Calculated properties

Crystal  Symmetry  Functional  Result
orthorhombic MgHgPtO4  No. 74  r²SCAN shifted to the HSE06 gap  refractive index at 589 nm (along a) 2.30; refractive index at 589 nm (along b) 2.60; refractive index at 589 nm (along c) 2.42
monoclinic RuAs4  No. 14  r²SCAN shifted to the HSE06 gap  refractive index at 589 nm (perpendicular to the ab plane) 4.69; refractive index at 589 nm (along b) 4.93; refractive index at 589 nm (along a) 5.12
P2Se3  P21/c  r²SCAN+rVV10 shifted to the HSE06 gap  refractive index at 589 nm (along b) 2.85; refractive index at 589 nm (along a) 3.04; refractive index at 589 nm (perpendicular to the ab plane) 3.36
orthorhombic C6H4CrErNO6  No. 19  r²SCAN+rVV10 shifted to the HSE06 gap  refractive index at 589 nm (along a) 1.99; refractive index at 589 nm (along b) 1.91; refractive index at 589 nm (along c) 2.05
trigonal CsSmMgCl6  No. 149  r²SCAN+rVV10 shifted to the HSE06 gap  refractive index at 589 nm (across c) 1.65; refractive index at 589 nm (along c) 1.63
monoclinic LiTl2Cr3F12  No. 5  r²SCAN+U shifted to the HSE06 gap  refractive index at 589 nm (at 57° from c) 1.61; refractive index at 589 nm (along b) 1.61; refractive index at 589 nm (at 21° from a) 1.65
trigonal MnAs2O6  No. 162  r²SCAN+U shifted to the HSE06 gap  refractive index at 589 nm (across c) 1.95; refractive index at 589 nm (along c) 1.89
monoclinic TlCu2BrCl2  No. 11  r²SCAN+rVV10 shifted to the HSE06 gap  refractive index at 589 nm (nearly perpendicular to the ab plane) 2.13; refractive index at 589 nm (at 5° from a) 2.18; refractive index at 589 nm (along b) 2.18
triclinic C11H11CuN3O8  No. 2  r²SCAN+rVV10 shifted to the HSE06 gap  refractive index at 589 nm (at 30° from a) 1.55; refractive index at 589 nm (at 13° from c) 1.86; refractive index at 589 nm (at 24° from b) 1.99
monoclinic HPO3  No. 14  r²SCAN+rVV10 shifted to the HSE06 gap  refractive index at 589 nm (at 37° from a) 1.54; refractive index at 589 nm (along b) 1.56; refractive index at 589 nm (at 51° from c) 1.58
IrCuCdH6  C2  r²SCAN shifted to the HSE06 gap  refractive index at 589 nm (at 51° from c) 2.53; refractive index at 589 nm (along b) 2.63; refractive index at 589 nm (at 29° from a) 2.66
trigonal Li4GaBr5  No. 156  r²SCAN+rVV10 shifted to the HSE06 gap  refractive index at 589 nm (across c) 1.82; refractive index at 589 nm (along c) 1.87
HoAgS2  P43212  r²SCAN shifted to the HSE06 gap  refractive index at 589 nm (across c) 2.71; refractive index at 589 nm (along c) 2.64
monoclinic Gd5As2O10I  No. 12  r²SCAN shifted to the HSE06 gap  refractive index at 589 nm (at 3° from c) 2.11; refractive index at 589 nm (along b) 2.16; refractive index at 589 nm (nearly perpendicular to the bc plane) 2.19
La3YV4O16  C222  r²SCAN shifted to the HSE06 gap  refractive index at 589 nm (along a) 2.17; refractive index at 589 nm (along b) 2.00; refractive index at 589 nm (along c) 2.00
monoclinic AgBi2TaO6  No. 14  r²SCAN shifted to the HSE06 gap  refractive index at 589 nm (at 19° from a) 2.37; refractive index at 589 nm (along b) 2.42; refractive index at 589 nm (at 48° from c) 2.47